Computed values

compound, space group, method, remark, energy of mixing from W2S3Te and W2Se3Te in the Imm2 structure [meV/atom]
monoclinic W₂Se₂STe, #8, SCAN, doubtful: it includes the strain energy of another functional's geometry, 7.642